Simulation summary

crystal  space group  theory  remark  result
BiGeTe₃  P3̄1m  r2SCANh  -  total moment μ_tot 0.00 μB per formula unit
Ba2Mn(OH)6  P21/c  r2SCAN+U  -  magnetic moment per formula unit 0.00 μB
Cu₂Mg₂GeSi  P4mm  r2SCAN  -  magnetic moment 0.00 μB per formula unit
Pt₃RhP₈  R3̄  r2SCAN  -  magnetic moment per formula unit 0.00 μB
Co₃Sr  R3̄m  r2SCAN  another spin order may be lower  net magnetic moment 4.56 μB/formula unit
RbCs₃Te  Pm3̄m  PBE  -  net magnetic moment 0.00 μB/formula unit
CoRu₂Nb₃Ge₃  Ima2  PBE  -  magnetic moment per formula unit 0.00 μB
IrTiCa₂O₆  P2₁/c  r2SCAN  -  net moment 0.00 μB/formula unit